{"formula": "hexagonal silver cobalt fluoride (Ag5Co3F12)", "sg": "P-62m", "xc": "r2SCAN+U", "ΔE_hull [meV per atom]": 11, "D(E_F) [per eV per atom]": 0.60, "unenhanced Sommerfeld coefficient γ [mJ/(mol K²)]": 28.2, "density [g/cm3]": 5.87}
{"formula": "face-centered cubic elemental tin (Sn)", "xc": "DFT (r2SCAN)", "ΔE_hull [meV per atom]": 246, "crystal binding energy relative to isolated atoms [eV/atom]": 3.01, "D(E_F) [per eV per atom]": 0.51, "unenhanced Sommerfeld coefficient γ [mJ/(mol K²)]": 1.20, "density [g/cm3]": 7.21, "formation energy with SOC [eV/atom]": 0.252, "measured": "Sn (I41/amd): cohesive energy 303 kJ/mol (atomisation enthalpy); Sn (grey tin, Fd-3m): formation enthalpy -0.0217 eV/atom (298 K, relative to white tin); Sn (white, I41/amd): Sommerfeld coefficient 1.82 mJ/(mol K²) (low-temperature calorimetry); Sn (white, tetragonal, I41/amd): density 7.31 g/cm³ (298 K)"}